Simulation summary

Formula  Space group  System  Method  Result
CrB-type BTa  -  -0.75% axial strain in the [001] direction  r2SCAN  lowest zone-center optical phonon frequency (negative if imaginary) 168.6 1/cm
CdSeTe4Zn4  R3m, rhombohedral  -1.2% (10-10) biaxial strain  HSE06  lowest zone-center optical phonon frequency (negative if imaginary) 26.48 1/cm
AlOSe2Y  P4/nmm, tetragonal  -  HSE06  lowest zone-center optical phonon frequency (negative if imaginary) -147.2 1/cm
MgCdSn2P4 (magnesium cadmium tin phosphide)  I-4, tetragonal  -  r2SCAN  lowest zone-center optical phonon frequency (negative if imaginary) 72.53 1/cm; relative permittivity εr (electronic contribution, averaged over directions) 9.223; polarization-averaged long-wavelength refractive index 3.037
Zr3TiS8 (zirconium titanium sulfide)  R-3m, rhombohedral  at p = 4 GPa  r²SCAN+D3(BJ)  lowest zone-center optical phonon frequency (negative if imaginary) 52.18 1/cm
WMoRhCu intermetallic  Pmmm, orthorhombic  same cell size and shape as WMoRhPt  r2SCAN  lowest zone-center optical phonon frequency (negative if imaginary) 109.7 1/cm
CoPtF6 (cobalt platinum fluoride)  R-3, rhombohedral  -  HSE06  lowest zone-center optical phonon frequency (negative if imaginary) 126.2 1/cm
TlInS (thallium indium sulfide)  Cmcm, orthorhombic  (001) in-plane biaxial strain of -2.4%, no out-of-plane cell relaxation  PBEsol  lowest zone-center optical phonon frequency (negative if imaginary) 31.15 1/cm
L12 Ni3Co  Pm-3m  -  PET-OMat-S (machine-learned potential)  lowest zone-center optical phonon frequency (negative if imaginary) 202.3 1/cm
Y2Au2Zn intermetallic  Cmmm, orthorhombic  -  r2SCAN  lowest zone-center optical phonon frequency (negative if imaginary) 56.38 1/cm
MgZn3O4 (magnesium zinc oxide)  P-4m2, tetragonal  -  MACE-MPA-0 (machine-learned potential)  lowest zone-center optical phonon frequency (negative if imaginary) 103.3 1/cm
AlScN2 (aluminum scandium nitride)  C2/m, monoclinic  +3% (100) biaxial strain  PBEsol  lowest zone-center optical phonon frequency (negative if imaginary) 147.1 1/cm
GeScTe3  P-31m, trigonal  -  rVV10  lowest zone-center optical phonon frequency (negative if imaginary) 52.37 1/cm
fluorite-type NiSi2  -  +1% axial strain in the [110] direction  PBEsol  lowest zone-center optical phonon frequency (negative if imaginary) 304.1 1/cm; electron-phonon coupling strength λ 0.271; electronic mean free path ℓ at 300 K 13.40 nm
chalcopyrite BCuSe2  -  -  r2SCAN  lowest zone-center optical phonon frequency (negative if imaginary) 78.01 1/cm; relative permittivity εr (electronic contribution, averaged over directions) 8.840; polarization-averaged long-wavelength refractive index 2.973
tetragonal copper nitroprusside (C5CuFeN6O)  -  +2.4% (001) biaxial strain  HSE06  lowest zone-center optical phonon frequency (negative if imaginary) 44.56 1/cm
stannite Cu2GeSe4Zn  I-42m, tetragonal  (001) in-plane biaxial strain of +2%, no out-of-plane cell relaxation  MACE-MPA-0 (machine-learned potential)  lowest zone-center optical phonon frequency (negative if imaginary) 63.63 1/cm
Ba2Zn2Al  Immm  on the lattice of Sr2Zn2Al  PET-MAD-S 1.6 (machine-learned potential)  lowest zone-center optical phonon frequency (negative if imaginary) 60.63 1/cm
YZr4O9 (yttrium zirconium oxide)  P1, triclinic  at p = 7.5 GPa  PET-OMat-S (machine-learned potential)  lowest zone-center optical phonon frequency (negative if imaginary) 110.3 1/cm
La2SbTe  R-3m, rhombohedral  -  r2SCAN  lowest zone-center optical phonon frequency (negative if imaginary) 94.35 1/cm; e-ph resistivity at 300 K (I ∥ ab) 22.09 μΩ-cm; c-axis resistivity due to electron-phonon scattering at 300 K 22.21 μΩ-cm; electron-phonon coupling strength λ 0.237; electronic mean free path ℓ at 300 K 9.817 nm
NiSn intermetallic  P63/mmc, hexagonal  -  optB88-vdW  lowest zone-center optical phonon frequency (negative if imaginary) 132.9 1/cm
Co2N (cobalt nitride)  Pnnm, orthorhombic  +1.6% (001) biaxial strain  PET-OMAD-S (machine-learned potential)  lowest zone-center optical phonon frequency (negative if imaginary) 139.1 1/cm
ZrZnCoAl intermetallic  F-43m, cubic  -  PET-OMat-S (machine-learned potential)  lowest zone-center optical phonon frequency (negative if imaginary) 128.9 1/cm
LaYCu2Si2 (lanthanum yttrium copper silicide)  P-3m1, trigonal  -  PET-OMat-S (machine-learned potential)  lowest zone-center optical phonon frequency (negative if imaginary) 71.01 1/cm